[PET-MAD-S 1.6+D3(BJ) (machine-learned potential)] rhombohedral KNbO3: unit cell volume (hexagonal axes) = 194.0 Å³, number of atoms in the cell = 15
[r²SCAN] tetragonal HfTiNbGe (P4mm): unit cell volume (Z = 1) = 70.74 Å³, volume per atom = 17.68 Å³
[r2SCAN+rVV10] tetragonal BaAg2SbAs (P4/nmm): unit cell volume = 249.6 Å³, number of atoms in the cell = 10
[r²SCAN] trigonal FeAg2Cu3Sn6 (P3m1): unit cell volume = 242.2 Å³, number of atoms in the cell = 12
[rSCAN] tetragonal MgBeGe2P4 (I-4): unit cell volume (Z = 2) = 314.2 Å³
[PBEsol] CuInSe2 (P-4m2): unit cell volume = 96.34 Å³, number of formula units Z = 1
[PET-OMat-S (machine-learned potential)] cubic SrZrRhAl (F-43m): unit cell volume (16 atoms) = 319.8 Å³
[MS2] monoclinic Tl2SnS3 (C2/m): unit cell volume = 668.9 Å³, number of formula units Z = 4, volume per atom = 27.87 Å³
[HSE06] orthorhombic InS (Pnnm): unit cell volume = 204.3 Å³, number of atoms in the cell = 8, volume per atom = 25.54 Å³
[PBEsol] orthorhombic Ti3Al (Pmmn): unit cell volume = 129.7 Å³, number of formula units Z = 2
[BLYP] orthorhombic IrCu3 (Pmm2): unit cell volume (4 atoms) = 54.43 Å³, volume per atom = 13.61 Å³
[r²SCAN] monoclinic Zn3InSi (Pm): unit cell volume = 1447 Å³, number of formula units Z = 16, volume per atom = 18.09 Å³
[r²SCAN] orthorhombic Ag2ZnGeS2Te2 (Fmm2): unit cell volume = 826.0 Å³, number of atoms in the cell = 32, volume per atom = 25.81 Å³
[LDA] Ti3Ir2NiGa3 (P-62m): unit cell volume = 126.0 Å³, number of formula units Z = 1, volume per atom = 14.00 Å³
[PET-MAD-S 1.6 (machine-learned potential)] rock-salt LiBr (Fm-3m): unit cell volume (Z = 4) = 163.6 Å³, volume per atom = 20.45 Å³
[PBEsol] hexagonal Sb2InP3 (P-6m2): unit cell volume (Z = 1) = 154.6 Å³
[r²SCAN] tetragonal BaMg2NiIn (P4/mmm): unit cell volume (5 atoms) = 128.0 Å³
[CHGNet 0.3.0 (machine-learned potential)] orthorhombic PtGe2 (Pnnm): unit cell volume = 110.2 Å³, number of atoms in the cell = 6, volume per atom = 18.37 Å³
[MACE-MPA-0 (machine-learned potential)] LaNbO4 (C2/m): unit cell volume = 412.9 Å³, number of formula units Z = 4
[LDA] 2H-GaAs: unit cell volume (Z = 2) = 89.84 Å³, volume per atom = 22.46 Å³
[r²SCAN] tetragonal Sc3BiTe2 (I4/mmm): unit cell volume (12 atoms) = 312.6 Å³
[PBE] tetragonal ordered Cd0.5Zn0.5Se (P-4m2): unit cell volume = 106.2 Å³, number of atoms in the cell = 4
[PET-OMat-S+D3(BJ) (machine-learned potential)] triclinic ordered YClI0.5Br1.5 (P1): unit cell volume (8 atoms) = 280.4 Å³
[r²SCAN] orthorhombic SrCaZr2O6 (Pmn21): unit cell volume = 269.1 Å³, number of formula units Z = 2
[r2SCAN+rVV10] tetragonal ThNI (P4/nmm): unit cell volume (6 atoms) = 156.3 Å³
[PET-OMAD-S (machine-learned potential)] hexagonal AuAg (P-6m2): unit cell volume = 41.48 Å³, number of atoms in the cell = 2, volume per atom = 20.74 Å³
[LDA] tetragonal BaZn2Si2 (I4/mmm): unit cell volume (Z = 2) = 192.3 Å³, volume per atom = 19.23 Å³
[MACE-MPA-0 (machine-learned potential)] rutile NbO2 (P42/mnm): unit cell volume (6 atoms) = 73.35 Å³
[PBEsol] PdCoSn6 (R-3): unit cell volume (hexagonal axes) = 556.3 Å³, number of formula units Z = 3
[PBEsol] orthorhombic CsKAg2TiTe4 (Pma2): unit cell volume = 595.4 Å³, number of formula units Z = 2
[PBE] Cu2Sc6S7 (R-3): unit cell volume (hexagonal axes) = 786.1 Å³, number of formula units Z = 3
[PBEsol] rhombohedral Pt6Te3Se (R3): unit cell volume (hexagonal axes) = 606.7 Å³, number of formula units Z = 3